DFT results

According to r2SCAN+U, monoclinic Co3NiO8 [C2/m, No. 12] has a Néel temperature of 38 K, a magnetic ordering temperature in the mean-field approximation of 84 K, a Curie–Weiss θ of 14 K, a bandwidth of spin-wave excitations of 96 meV, a speed of the fastest magnons of 5.6 km s⁻¹ and a lowest magnon propagation speed of 2.5 km s⁻¹.
At the r2SCAN+rVV10 level, F-43m CuCl(110) on Fd-3m Si(110) shows an interface separation work (W_sep) of 1.42 J m-2, a shortest interatomic distance across the interface of 2.20 Å and an interface dipole energy of -0.16 eV.
At the learned potential, on a structure that it relaxed and DFT didn't level, the (1 1 0) orthorhombic CoCu21Ge3 surface [Cmcm, No. 63] shows an E_ads(H) from an ML potential on its own relaxed geometry without DFT relaxation of -0.43 eV, a MLIP adsorption energy of OH at the MLIP-relaxed geometry, without DFT relaxation of -0.10 eV and an E_ads(H) − E_ads(OH) (ML potential energies and geometry, not DFT-relaxed) of -0.33 eV.
According to r2SCAN+U shifted to the HSE06 gap, melilite-type CoK2O7V2 has an ordinary-ray index of refraction at a wavelength of 589 nm of 1.92 and a refractive index at 589 nm for light polarized along c of 1.88.